Computed values

| crystal | symmetry | case | method | remark | energy to exchange two nearby atoms [eV] |
|---|---|---|---|---|---|
| Al6Ge5 | R-3c | Al and Ge on each other's sites, charge: 0 | DFT-r2SCAN | - | 1.08 |
| RhMgF6 | R-3 | Mg–Rh antisite pair, charge: 0 | DFT-r2SCAN | - | 2.17 |
| Zr2S | Pnnm | S–Zr antisite pair, charge: 0 | DFT-r2SCAN | ends as another defect, in which an exchanged atom lies far from the site that it was given | 2.65 |
| GaRh5Mg2B2 | P4/mbm | Ga–Mg antisite pair, charge: 0 | DFT-r2SCAN | - | 1.47 |
| cubic boron nitride | - | B–N antisite pair, charge: 0 | DFT-r2SCAN | - | 11.60 |
| monoclinic strontium aluminate | - | Al–Sr antisite pair, charge: 0 | DFT-r2SCAN | ends as another defect, in which an exchanged atom lies far from the site that it was given | 4.39 |
| ordered InAs0.5P0.5 | I-42d | As–In antisite pair, charge: 0 | r2SCAN+rVV10 | - | 3.14 |
| wolframite InTaO4 | P2/c | In and Ta on each other's sites, charge: 0 | DFT-r2SCAN | - | 1.47 |
| In3Ni2 | P-3m1 | In–Ni antisite pair, charge: 0 | DFT-r2SCAN | - | 2.18 |
| ScNi5 | P6/mmm | Ni and Sc on each other's sites, charge: 0 | DFT-r2SCAN | - | 2.18 |
| ordered ZnSe0.25S0.75 | P-43m | S–Se antisite pair, charge: 0 | DFT-r2SCAN | - | -0.03 |
| calcium hexaaluminate | P6_3/mmc | Al–Ca antisite pair, charge: 0 | DFT-r2SCAN | ends as another defect, in which an exchanged atom lies far from the site that it was given | 4.80 |
| Cu2HfTe3 | C2/m | Cu and Hf on each other's sites, charge: 0 | DFT-r2SCAN | - | 1.92 |
| zinc silicate-II | - | Si–Zn antisite pair, charge: 0 | DFT-r2SCAN | - | 3.46 |